First-principles data

According to HSE06, Zn₃CuSc₃Si₂ (10-10) (space group P-62m) (5.5 Å thin film) has an electron work function of 3.53 eV.
At the r²SCAN level, Ca3Rh2Zn3 (space group Cmcm) shows an ε_2 at 3 eV excluding the intraband (Drude) term of 8.4 and an ε_2 at 5 eV excluding the intraband (Drude) term of 3.2.
At the r²SCAN level, Al₅Ni₅La₂ (space group Pm) shows a Fermi-level DOS projected onto La 5d orbitals (per eV per La atom) of 0.81, a Fermi-level DOS projected onto La 4f orbitals (per eV per La atom) of 0.067, a Fermi-level DOS projected onto Ni 3d orbitals (per eV per Ni atom) of 0.59 and a Fermi-level DOS projected onto Al 3p orbitals (per eV per Al atom) of 0.39.
According to PBEsol, barium chromate(V) (Ba₃Cr₂O₈) (space group R-3m) has a ΔH_f of -2.57 eV/atom.
At the r2SCAN+SOC level, ZrPbTl₂S₄ (space group C2/c) (remark: The undoped crystal's own electrons and holes change the coefficient by 10 μV/K or more up to 10¹⁸ per cm³ at 900 K, and the second set's often at heavier doping and lower temperature too. Those values hang on the gap, and on giving electrons and holes the same relaxation time. r2SCAN usually makes a gap too narrow. HSE06 gives these bands a gap of 1.19 eV) shows a thermopower of the undoped material at 600 K assuming DOS-proportional scattering of -83 μV K⁻¹ and a thermopower of the undoped material at 900 K assuming DOS-proportional scattering of -60 μV K⁻¹.
At the r2SCAN+rVV10 level, yttrium sulfide (10-1)/Ag₂ZnSiS₄(010) shows a work of interfacial separation of 0.639 J m⁻², a shortest interfacial contact distance of 2.32 Å and an interface dipole Δ of -0.350 eV.
At the r2SCAN+rVV10 level, PaHg₃Cl₆ (space group C2/m) shows an electron occupation of the 5d subshell per mercury atom of 10, an E_F-referenced center of mass of the occupied Hg 5d partial DOS of -6.36 eV, an electron occupation of the 6d subshell per protactinium atom of 2.5, an electron occupation of the 5f subshell per protactinium atom of 1.6, an E_F-referenced center of mass of the occupied Pa 5f partial DOS of -3.31 eV and an electron occupation of the 3p subshell per chlorine atom of 5.3.
According to r2SCAN+rVV10, beryllium oxide (10-10)/LiTa₃O₈(010) has a work of interfacial separation of 1.15 J m⁻², a shortest interfacial contact distance of 1.68 Å and an interface dipole Δ of -0.35 eV.
At the r2SCAN+rVV10 level, Pb₃KTe₄ (space group Cmmm) shows a mean atomic volume of 34.8 A^3/atom.
At the HSE06 level, a random alloy of Zn0.75Pt0.25O (space group P63mc) (remark: The cell didn't keep the structure that is given, since its atoms moved up to 1.2 Å from their sites, so its values are those of a distorted form) shows a theoretical E_g of 0.67 eV.
According to r2SCAN+rVV10 with HSE06 band edges, molybdenum phosphide (10-10) on aluminum arsenide (110) (remark: this method failed a lab check: a barrier's change between two metals on one substrate) has a Φ_Bn of 0.74 eV and a Φ_Bp of 1.24 eV.
At the r2SCAN shifted to the HSE06 gap level, Li3PuS4 (space group P2/c) shows a theoretical absorption edge offset above E_g of 0.09 eV.
At the r2SCAN+rVV10 level, the (201) surface of ThP2S6 (space group P42/m) (remark: perhaps lowered by a distortion) shows a specific surface energy of 0.41 J m⁻².
According to r²SCAN, GaIr₂LaSi (space group I4mm) has a theoretical E_g of 0.00 eV.
According to r²SCAN, α-Hg₂Te₂O₇ has a shortest Te–O bond length of 1.90 Å and a shortest Hg–O bond length of 2.04 Å.
At the r²SCAN level, Sn₂PtMg₂ (space group P-1) shows a shortest Pt–Sn bond length of 2.70 Å and a shortest Mg–Pt bond length of 2.78 Å.